Task: estimate the r2SCAN meta-GGA result for Zr9Mo4O3 in P63/mmc.
Answer: TDDFT absorption depth at 30.4 nm 8.4 nm, TDDFT absorption depth at 58.4 nm 15.2 nm, 30.4 nm reflectivity calculated with time-dependent DFT 3.29 % and 58.4 nm reflectivity calculated with time-dependent DFT 7.5 %